{"compound": "SrZnPF", "space_group": "P4/nmm", "system": "at 600 K", "method": "r2SCAN", "phononic part of the thermal conductivity for heat flow along the crystallographic a axis [W/m-K]": 3.2, "κ_L,b [W/m-K]": 3.2, "lattice part of the thermal conductivity along c [W/m-K]": 2.2}
{"compound": "Cu2GaBS4", "space_group": "I-4", "system": "at 300 K", "method": "r2SCAN", "lattice thermal conductivity [W/m-K]": 6.9, "k_L (no isotope scattering) [W/m-K]": 7.0, "lattice thermal conductivity at a grain size of 100 nm [W/m-K]": 3.3, "phononic thermal diffusivity [mm²/s]": 3.2, "constant-volume volumetric heat capacity ρc_v [MJ/(m³ K)]": 2.14, "heat-capacity-weighted relative anharmonic linewidth (% of phonon frequency)": 1.9}
{"compound": "CuPtPS2", "space_group": "Cmc21", "system": "at 300 K", "method": "r2SCAN", "lattice thermal conductivity [W/m-K]": 15, "k_L (no isotope scattering) [W/m-K]": 16, "lattice thermal conductivity at a grain size of 100 nm [W/m-K]": 6.7, "phononic thermal diffusivity [mm²/s]": 7.1, "constant-volume volumetric heat capacity ρc_v [MJ/(m³ K)]": 2.17, "heat-capacity-weighted relative anharmonic linewidth (% of phonon frequency)": 0.76}
{"compound": "ilmenite CdSnO3", "space_group": "R-3", "system": "at 600 K", "method": "r2SCAN", "phononic part of the thermal conductivity for heat flow along the crystallographic a axis [W/m-K]": 4.4, "κ_L,b [W/m-K]": 4.4, "lattice part of the thermal conductivity along c [W/m-K]": 3.0}
{"compound": "Mn5Ge3", "space_group": "P63/mcm", "system": "at 600 K", "method": "r2SCAN", "remark": "metallic, and in good metals electrons carry most of the heat; by PBEsol, their part is 7.7 W/(m K) at 300 K; the lattice part leaves out scattering by electrons, so may be too high", "phononic part of the thermal conductivity for heat flow along the crystallographic a axis [W/m-K]": 2.4, "κ_L,b [W/m-K]": 2.4, "lattice part of the thermal conductivity along c [W/m-K]": 3.5}
{"compound": "Pd2Al", "space_group": "Pnma", "system": "at 600 K", "method": "r2SCAN", "remark": "metallic, and in good metals electrons carry most of the heat; the lattice part leaves out scattering by electrons, so may be too high", "phononic part of the thermal conductivity for heat flow along the crystallographic a axis [W/m-K]": 1.6, "κ_L,b [W/m-K]": 1.9, "lattice part of the thermal conductivity along c [W/m-K]": 1.7}
{"compound": "Na2GeO3", "space_group": "Cmc21", "system": "at 300 K", "method": "r2SCAN", "phononic part of the thermal conductivity for heat flow along the crystallographic a axis [W/m-K]": 4.3, "κ_L,b [W/m-K]": 4.5, "lattice part of the thermal conductivity along c [W/m-K]": 6.2}
{"compound": "AlOCl", "space_group": "Pmmn", "system": "at 300 K", "method": "r2SCAN+rVV10", "lattice thermal conductivity [W/m-K]": 21, "k_L (no isotope scattering) [W/m-K]": 21, "lattice thermal conductivity at a grain size of 100 nm [W/m-K]": 10, "phononic thermal diffusivity [mm²/s]": 9.7, "constant-volume volumetric heat capacity ρc_v [MJ/(m³ K)]": 2.12, "heat-capacity-weighted relative anharmonic linewidth (% of phonon frequency)": 1.8}
{"compound": "LaZnAl11O19", "space_group": "P63mc", "system": "at 600 K", "method": "r2SCAN", "lattice thermal conductivity [W/m-K]": 4.0, "k_L (no isotope scattering) [W/m-K]": 4.0, "lattice thermal conductivity at a grain size of 100 nm [W/m-K]": 3.5, "phononic thermal diffusivity [mm²/s]": 1.0, "constant-volume volumetric heat capacity ρc_v [MJ/(m³ K)]": 3.94, "heat-capacity-weighted relative anharmonic linewidth (% of phonon frequency)": 2.4}
{"compound": "Rb2SiS3", "space_group": "C2/m", "system": "at 300 K", "method": "r2SCAN+rVV10", "phononic part of the thermal conductivity for heat flow along the crystallographic a axis [W/m-K]": 0.68, "κ_L,b [W/m-K]": 1.0, "lattice part of the thermal conductivity along c [W/m-K]": 0.62}
{"compound": "BiCu3Se4", "space_group": "Pmn21", "system": "at 300 K", "method": "r2SCAN", "remark": "metallic, and in good metals electrons carry most of the heat; the lattice part leaves out scattering by electrons, so may be too high", "phononic part of the thermal conductivity for heat flow along the crystallographic a axis [W/m-K]": 1.4, "κ_L,b [W/m-K]": 1.1, "lattice part of the thermal conductivity along c [W/m-K]": 1.4}
{"compound": "Ca2GaAlO5", "space_group": "Ima2", "system": "at 600 K", "method": "r2SCAN", "phononic part of the thermal conductivity for heat flow along the crystallographic a axis [W/m-K]": 3.2, "κ_L,b [W/m-K]": 3.0, "lattice part of the thermal conductivity along c [W/m-K]": 3.3}
{"compound": "pyrite-type GeN2", "system": "at 300 K", "method": "r2SCAN", "lattice thermal conductivity [W/m-K]": 77, "k_L (no isotope scattering) [W/m-K]": 86, "lattice thermal conductivity at a grain size of 100 nm [W/m-K]": 24, "phononic thermal diffusivity [mm²/s]": 27, "constant-volume volumetric heat capacity ρc_v [MJ/(m³ K)]": 2.90, "heat-capacity-weighted relative anharmonic linewidth (% of phonon frequency)": 0.49}
{"compound": "Y2Ti2O5Te2", "space_group": "I4/mmm", "system": "at 300 K", "method": "r2SCAN+rVV10", "remark": "metallic, and in good metals electrons carry most of the heat; the lattice part leaves out scattering by electrons, so may be too high", "phononic part of the thermal conductivity for heat flow along the crystallographic a axis [W/m-K]": 8.2, "κ_L,b [W/m-K]": 8.2, "lattice part of the thermal conductivity along c [W/m-K]": 1.4}
{"compound": "Mg30NiVO32", "space_group": "P4/mmm", "system": "at 300 K", "method": "r2SCAN+U", "lattice thermal conductivity [W/m-K]": 35, "k_L (no isotope scattering) [W/m-K]": 36, "lattice thermal conductivity at a grain size of 100 nm [W/m-K]": 14, "phononic thermal diffusivity [mm²/s]": 11, "constant-volume volumetric heat capacity ρc_v [MJ/(m³ K)]": 3.29, "heat-capacity-weighted relative anharmonic linewidth (% of phonon frequency)": 0.73}
{"compound": "MnPS3", "space_group": "R-3", "system": "at 600 K", "method": "r2SCAN+rVV10", "lattice thermal conductivity [W/m-K]": 2.3, "k_L (no isotope scattering) [W/m-K]": 2.3, "lattice thermal conductivity at a grain size of 100 nm [W/m-K]": 1.8, "phononic thermal diffusivity [mm²/s]": 1.2, "constant-volume volumetric heat capacity ρc_v [MJ/(m³ K)]": 1.95, "heat-capacity-weighted relative anharmonic linewidth (% of phonon frequency)": 4.5}
{"compound": "Cu2ZnSiS4", "space_group": "Pc", "system": "at 600 K", "method": "r2SCAN", "lattice thermal conductivity [W/m-K]": 2.8, "k_L (no isotope scattering) [W/m-K]": 2.8, "lattice thermal conductivity at a grain size of 100 nm [W/m-K]": 1.6, "phononic thermal diffusivity [mm²/s]": 1.2, "constant-volume volumetric heat capacity ρc_v [MJ/(m³ K)]": 2.23, "heat-capacity-weighted relative anharmonic linewidth (% of phonon frequency)": 5.9}
{"compound": "Gd2Ti4O11", "space_group": "C2/c", "system": "at 300 K", "method": "r2SCAN", "phononic part of the thermal conductivity for heat flow along the crystallographic a axis [W/m-K]": 2.4, "κ_L,b [W/m-K]": 3.6, "lattice part of the thermal conductivity along c [W/m-K]": 3.0}
{"compound": "SnSi2As4", "space_group": "P-42m", "system": "at 600 K", "method": "r2SCAN", "phononic part of the thermal conductivity for heat flow along the crystallographic a axis [W/m-K]": 6.5, "κ_L,b [W/m-K]": 6.5, "lattice part of the thermal conductivity along c [W/m-K]": 4.0}
{"compound": "FeSi2", "space_group": "Cmce", "system": "at 600 K", "method": "r2SCAN", "phononic part of the thermal conductivity for heat flow along the crystallographic a axis [W/m-K]": 13, "κ_L,b [W/m-K]": 13, "lattice part of the thermal conductivity along c [W/m-K]": 13}
{"compound": "InCrSe3", "space_group": "Pnma", "system": "at 300 K", "method": "r2SCAN+rVV10", "phononic part of the thermal conductivity for heat flow along the crystallographic a axis [W/m-K]": 3.1, "κ_L,b [W/m-K]": 12, "lattice part of the thermal conductivity along c [W/m-K]": 2.9}
{"compound": "chalcopyrite BeSnAs2", "system": "at 300 K", "method": "r2SCAN", "phononic part of the thermal conductivity for heat flow along the crystallographic a axis [W/m-K]": 27, "κ_L,b [W/m-K]": 27, "lattice part of the thermal conductivity along c [W/m-K]": 24}
{"compound": "LaSiO3F", "space_group": "P-62c", "system": "at 600 K", "method": "r2SCAN", "phononic part of the thermal conductivity for heat flow along the crystallographic a axis [W/m-K]": 1.4, "κ_L,b [W/m-K]": 1.4, "lattice part of the thermal conductivity along c [W/m-K]": 1.3}
{"compound": "SrMgSe2", "space_group": "R-3m", "system": "at 600 K", "method": "r2SCAN+rVV10", "phononic part of the thermal conductivity for heat flow along the crystallographic a axis [W/m-K]": 1.6, "κ_L,b [W/m-K]": 1.6, "lattice part of the thermal conductivity along c [W/m-K]": 2.3}
{"compound": "Sr4SbNTe", "space_group": "Cmcm", "system": "at 600 K", "method": "r2SCAN+rVV10", "lattice thermal conductivity [W/m-K]": 1.0, "k_L (no isotope scattering) [W/m-K]": 1.0, "lattice thermal conductivity at a grain size of 100 nm [W/m-K]": 0.86, "phononic thermal diffusivity [mm²/s]": 0.77, "constant-volume volumetric heat capacity ρc_v [MJ/(m³ K)]": 1.32, "heat-capacity-weighted relative anharmonic linewidth (% of phonon frequency)": 6.8}
{"compound": "BaVN2", "space_group": "Cmce", "system": "at 300 K", "method": "r2SCAN", "phononic part of the thermal conductivity for heat flow along the crystallographic a axis [W/m-K]": 4.0, "κ_L,b [W/m-K]": 1.9, "lattice part of the thermal conductivity along c [W/m-K]": 4.5}
{"compound": "AlCrSbO6", "space_group": "P42nm", "system": "at 600 K", "method": "r2SCAN+U", "phononic part of the thermal conductivity for heat flow along the crystallographic a axis [W/m-K]": 8.1, "κ_L,b [W/m-K]": 8.1, "lattice part of the thermal conductivity along c [W/m-K]": 8.4}
{"compound": "Ca3(SeO4)(TeO3)2", "space_group": "P21", "system": "at 300 K", "method": "r2SCAN", "lattice thermal conductivity [W/m-K]": 0.88, "k_L (no isotope scattering) [W/m-K]": 0.88, "lattice thermal conductivity at a grain size of 100 nm [W/m-K]": 0.83, "phononic thermal diffusivity [mm²/s]": 0.43, "constant-volume volumetric heat capacity ρc_v [MJ/(m³ K)]": 2.06, "heat-capacity-weighted relative anharmonic linewidth (% of phonon frequency)": 6.3}
{"compound": "α′-AlH3", "system": "at 300 K", "method": "r2SCAN", "lattice thermal conductivity [W/m-K]": 43, "k_L (no isotope scattering) [W/m-K]": 43, "lattice thermal conductivity at a grain size of 100 nm [W/m-K]": 22, "phononic thermal diffusivity [mm²/s]": 26, "constant-volume volumetric heat capacity ρc_v [MJ/(m³ K)]": 1.66, "heat-capacity-weighted relative anharmonic linewidth (% of phonon frequency)": 0.99}
{"compound": "Ba2SnSb2", "space_group": "Cmc21", "system": "at 300 K", "method": "r2SCAN+rVV10", "phononic part of the thermal conductivity for heat flow along the crystallographic a axis [W/m-K]": 1.6, "κ_L,b [W/m-K]": 0.85, "lattice part of the thermal conductivity along c [W/m-K]": 0.92}
{"compound": "delafossite-type NdCuO2", "system": "at 300 K", "method": "r2SCAN", "phononic part of the thermal conductivity for heat flow along the crystallographic a axis [W/m-K]": 6.7, "κ_L,b [W/m-K]": 6.7, "lattice part of the thermal conductivity along c [W/m-K]": 6.3}
{"compound": "CuCoCrO4", "space_group": "P4122", "system": "at 600 K", "method": "r2SCAN+U", "lattice thermal conductivity [W/m-K]": 3.6, "k_L (no isotope scattering) [W/m-K]": 3.6, "lattice thermal conductivity at a grain size of 100 nm [W/m-K]": 2.7, "phononic thermal diffusivity [mm²/s]": 0.91, "constant-volume volumetric heat capacity ρc_v [MJ/(m³ K)]": 3.92, "heat-capacity-weighted relative anharmonic linewidth (% of phonon frequency)": 4.7}